r²SCAN+rVV10 predicts that Fe4Br2Cl13 (P-1, triclinic) has a conventional cell volume of 471.6 Å³ and a number of formula units Z of 1. PET-MAD-S 1.6 (machine-learned potential) predicts that In3Si6N11 (P4bm) has a conventional cell volume of 461.9 Å³ and a number of atoms in the cell of 40. PBEsol predicts that LiSr4B3N6 (Im-3m, cubic) has a conventional cell volume of 402.6 Å³ and a number of atoms in the cell of 28. r2SCAN predicts that B11 TiAu has a conventional cell volume of 67.31 Å³ and a number of atoms in the cell of 4. PET-OMat-S (machine-learned potential) gives CaIr2SiGe (I4mm, tetragonal) a conventional cell volume (10 atoms) of 176.2 Å³. LDA predicts that WSeTe (P3m1, trigonal) has a conventional cell volume of 65.73 Å³ and a number of atoms in the cell of 3. r2SCAN gives YRuH5 (Immm, orthorhombic) a conventional cell volume (Z = 2) of 120.7 Å³. HSE06 gives Ba3Al2In4 (C2/m, monoclinic) a conventional cell volume of 583.0 Å³, a number of atoms in the cell of 18 and a volume per atom of 32.39 Å³.